With r2SCAN, we obtain for La2Pd3Zn6 (P-62m) a 450 nm reflectance of 58 %, a 550 nm reflectance of 65 %, a 633 nm reflectance of 67 % and a 650 nm reflectance of 68 %.
With r2SCAN, we obtain for Au1 Ge2 Pd8 (Immm, no. 71) a 450 nm reflectance of 56 %, a 550 nm reflectance of 60 %, a 633 nm reflectance of 65 % and a 650 nm reflectance of 65 %.
Calculations on C1 Ge2 Sc2 Y2 (I4/mmm, no. 139) with r2SCAN yield a 450 nm reflectance of 44 %, a 550 nm reflectance of 49 %, a 633 nm reflectance of 48 % and a 650 nm reflectance of 48 %.
With r2SCAN, we obtain for Laves phase U2Fe3Ge (P63/mmc) a 450 nm reflectance of 55 %, a 550 nm reflectance of 57 %, a 633 nm reflectance of 61 % and a 650 nm reflectance of 62 %.
Calculations on Ni1 Sc6 Se2 (P-62m, no. 189) with r2SCAN yield a 450 nm reflectance of 42 %, a 550 nm reflectance of 46 %, a 633 nm reflectance of 51 % and a 650 nm reflectance of 52 %.
With r2SCAN, we obtain for Ag9 Ga2 Sr3 (Immm, no. 71) a 450 nm reflectance of 70 %, a 550 nm reflectance of 73 %, a 633 nm reflectance of 74 % and a 650 nm reflectance of 74 %.
Calculations on Mg3 Sn8 Sr3 (Immm, no. 71) with r2SCAN yield a 450 nm reflectance of 61 %, a 550 nm reflectance of 62 %, a 633 nm reflectance of 60 % and a 650 nm reflectance of 60 %.
Calculations on ScMgNiCu (F-43m) with r2SCAN yield a 450 nm reflectance of 45 %, a 550 nm reflectance of 46 %, a 633 nm reflectance of 56 % and a 650 nm reflectance of 57 %.
With r2SCAN, we obtain for Gd1 Mg1 Pd1 (P-62m, no. 189) a 450 nm reflectance of 44 %, a 550 nm reflectance of 60 %, a 633 nm reflectance of 64 % and a 650 nm reflectance of 64 %.
Calculations on La6 S2 Se3 Te1 (C2/m, no. 12) with r2SCAN+rVV10 yield a 450 nm reflectance of 15 %, a 550 nm reflectance of 20 %, a 633 nm reflectance of 40 % and a 650 nm reflectance of 47 %.
Calculations on Ga2 Pd9 Sc1 (P4/mmm, no. 123) with r2SCAN yield a 450 nm reflectance of 66 %, a 550 nm reflectance of 60 %, a 633 nm reflectance of 55 % and a 650 nm reflectance of 55 %.
Calculations on Ge1 Ni12 Sb3 (P4/mmm, no. 123) with r2SCAN yield a 450 nm reflectance of 48 %, a 550 nm reflectance of 60 %, a 633 nm reflectance of 66 % and a 650 nm reflectance of 67 %.